Simulation summary

| Crystal | Space group | Theory | Remark | Result |
|---|---|---|---|---|
| BiMg4KP2 | R-3m | r2SCAN+rVV10 | - | magnetic moment per formula unit 0.00 μB |
| Sn2CuMn2 | Pmma | r2SCAN meta-GGA | - | net magnetic moment per formula unit 0.00 μB |
| ScSbSe3 | P63/m | r2SCAN+rVV10 | - | net magnetic moment 0.00 μB/formula unit |
| AuS2I | C2/m | r2SCAN+D4 | - | magnetic moment per formula unit 0.00 μB |
| PdBaP | P63/mmc | r2SCAN meta-GGA | - | total magnetic moment 0.00 μB per formula unit |
| Ca5Ge2Po2 | Cmce | r2SCAN meta-GGA | - | magnetic moment 0.00 μB/formula unit |
| CuPb4NaTe5 | I-4 | r2SCAN meta-GGA | - | magnetic moment 0.00 μB/formula unit |
| Rb2GeBr2Cl2 | Fmm2 | r2SCAN+rVV10 | - | magnetic moment 0.00 μB per formula unit |
| Sc3Al | P63/mmc | vdW-DF-cx | the magnetic order is undecided | net moment 0.35 μB per formula unit |
| ScZr5Au6 | Cm | r2SCAN meta-GGA | - | total spin moment per formula unit 1.22 μB |
| Ti4O5 | I4/m | DFT (PBEsol) | - | total magnetic moment per formula unit 0.00 μB |
| Mn8ZrHf3 | R3m | r2SCAN meta-GGA | - | net magnetic moment 0.56 μB/formula unit |
| CrScO3 | R3c | r2SCAN+U | - | total magnetic moment 0.00 μB/formula unit |
| MoFe | R-3m | r2SCAN meta-GGA | - | magnetic moment per formula unit 0.00 μB |
| Sn8Cd3Be4OsP16 | I-4 | r2SCAN meta-GGA | - | total spin moment 0.00 μB/formula unit |
| HMnO2 | Pmn21 | r2SCAN+rVV10 | not the ground state | magnetic moment per formula unit 4.0 μB |